DFT (r2SCAN) run on K3AuSn4 in Pmmn finished: mass per unit volume = 4.49 g/cm3, E_compound − E_competing phases = -42 meV atom⁻¹, cohesion energy = 2.74 eV/atom
r²SCAN+rVV10 run on rock-salt YAs in Fm-3m finished: mass per unit volume = 5.56 g/cm3, E_compound − E_competing phases = -294 meV atom⁻¹, cohesion energy = 5.54 eV/atom, Fermi-level density of states = 0.08 per eV per atom [measured: density 5.59 g/cm³ (298 K), cohesive energy 1043 kJ/mol (heats of formation)]
hybrid DFT (HSE06) run on PtSi4P2 in C2/m finished: mass per unit volume = 5.07 g/cm3
DFT (r2SCAN) run on Mg2CdWN4 in Pmn2_1 finished: mass per unit volume = 6.10 g/cm3, E_compound − E_competing phases = 45 meV atom⁻¹, cohesion energy = 4.72 eV/atom
DFT (r2SCAN) run on Mn3As2 in P-4m2 finished: mass per unit volume = 5.97 g/cm3, E_compound − E_competing phases = -43 meV atom⁻¹, cohesion energy = 3.52 eV/atom, Fermi-level density of states = 0.17 per eV per atom
DFT (r2SCAN) run on Ti2MoPb in P4_2/mmc finished: mass per unit volume = 9.25 g/cm3, cohesion energy = 4.44 eV/atom, Fermi-level density of states = 0.73 per eV per atom
r²SCAN+rVV10 run on KOH·H2O in Cmc2_1 finished: mass per unit volume = 2.01 g/cm3, E_compound − E_competing phases = 27 meV atom⁻¹, cohesion energy = 3.58 eV/atom
DFT (PBEsol) run on Li2AlGaTe4 in I-4 finished: mass per unit volume = 4.377 g/cm3, mean distance to the closest neighbouring atom = 2.651 angstrom, cell parameter a = 6.331 angstrom, c lattice constant = 11.76 angstrom, average distance from Ga to its 4 nearest neighbors = 2.625 angstrom, average distance from Al to its 4 nearest neighbors = 2.623 angstrom
r²SCAN+rVV10 run on ZrNBr in P-3m1 finished: mass per unit volume = 5.21 g/cm3, E_compound − E_competing phases = 9 meV atom⁻¹, cohesion energy = 6.02 eV/atom
r²SCAN+U run on FeO in P3_121 finished: mass per unit volume = 5.76 g/cm3, E_compound − E_competing phases = 20 meV atom⁻¹ [measured: FeO (wüstite, NaCl type, Fm-3m): density 5.7 g/cm³ (iron-deficient Fe1-xO)]
r²SCAN+rVV10 run on KNaAl2H8 in R-3m finished: mass per unit volume = 1.30 g/cm3, E_compound − E_competing phases = 7 meV atom⁻¹, cohesion energy = 2.59 eV/atom
r²SCAN+rVV10 run on K4CrSe2Cl3 in P3m1 finished: mass per unit volume = 2.96 g/cm3, E_compound − E_competing phases = 48 meV atom⁻¹, cohesion energy = 3.45 eV/atom
r²SCAN+U run on NaFeO2 in C2/c finished: mass per unit volume = 3.28 g/cm3, E_compound − E_competing phases = 56 meV atom⁻¹ [measured: NaFeO2 (phase not stated): density 4.05 g/cm³]
DFT (r2SCAN) run on CsLiMgAs in P-3m1 finished: mass per unit volume = 3.09 g/cm3, E_compound − E_competing phases = 156 meV atom⁻¹, Fermi-level density of states = 0.22 per eV per atom
DFT (r2SCAN) run on BaNiF4 in Cmc2_1 finished: mass per unit volume = 5.21 g/cm3, E_compound − E_competing phases = 0 meV atom⁻¹, cohesion energy = 4.94 eV/atom
DFT (r2SCAN) run on EuSiF6 in P4_2/mcm finished: mass per unit volume = 4.84 g/cm3, E_compound − E_competing phases = 30 meV atom⁻¹, cohesion energy = 5.23 eV/atom